Calculated properties

Crystal & Space group & Functional & Distance to the convex hull [meV per atom] & Cohesive energy Ec [eV/atom] & Mass density [g cm⁻³] & Formation energy per atom including spin-orbit coupling [eV/atom] \\
\hline
BiInS3 & Ama2 & r2SCAN+rVV10 & 69 & 3.44 & 5.55 & -0.489 \\